compound & symmetry & system & theory & remark & result \\
\hline
cubic Ga$_6$ScDy & Fm$\bar{3}$m, no. 225 & - & BEEF-vdW & 4f moments left out & net moment 0.00 μB/atom \\
ZnGa2As3H3Se & Cmc21 & - & r²SCAN & - & net moment 0.00 μB/atom \\
cubic IrHf & P2$_1$3, no. 198 & - & r²SCAN & - & density 16.89 g/cm³; energy above competing phases 184 meV/atom; cohesive energy 7.61 eV/atom; states at Fermi level 0.33 per eV per atom \\
rhombohedral Fe$_3$KO$_5$ & R32, no. 155 & - & PBE+U & - & net moment 0.00 μB/atom \\
orthorhombic Zr$_2$MnLi$_4$Br$_{12}$ & Cmmm, no. 65 & - & r2SCAN+rVV10 & the magnetic order is undecided & largest atomic moment 4.49 μB; magnetisation 0.12 T; lead of parallel spins over the best other order 0.0 meV per magnetic atom \\
cubic PdNa$_2$H$_6$ & Fm$\bar{3}$m, no. 225 & - & r²SCAN & - & mean electron mass 0.44 m_e \\
tetragonal Ni$_2$BaB$_2$C & I4/mmm, no. 139 & - & r²SCAN & - & energy of formation -0.09 eV/atom \\
monoclinic CuAgTlF$_5$ & C2/c, no. 15 & - & r²SCAN & - & theoretical least direct gap 0.22 eV \\
Cu3TiTe2S2 & Cmm2 & - & r²SCAN & - & volume 22.9 Å³/atom \\
rhombohedral manganese hexafluorotitanate (MnTiF$_6$) & R$\bar{3}$, no. 148 & - & r2SCAN+U & - & theoretical band gap 2.80 eV \\
tetragonal WNBr$_3$ & P$\bar{4}$2$_1$m, no. 113 & - & r2SCAN+rVV10 & - & energy of formation -0.48 eV/atom \\
BeSnF4 & P21/m & - & r²SCAN & - & static permittivity 10.1 \\
hexagonal MoAlC$_2$ & P$\bar{6}$m2, no. 187 & on the lattice of AlNbC2 & PBEsol & - & resistivity times mean free path, ρλ (in the basal plane) 16.72 10⁻¹⁶ Ω m²; resistivity times mean free path, ρλ (along c) 8.290 10⁻¹⁶ Ω m² \\
trigonal Ga$_2$TeSe & P3m1, no. 156 & - & PET-OMat-S+D3(BJ) (machine-learned potential) & - & energy of formation -0.41 eV/atom \\
cubic Sn$_3$Li & Pm$\bar{3}$m, no. 221 & - & anisotropic Eliashberg theory in r2SCAN & - & superconducting temperature by anisotropic Eliashberg theory in r2SCAN 9.0 K \\
hexagonal CuCaN & P6$_3$/mmc, no. 194 & - & r²SCAN & - & volume 13.2 Å³/atom \\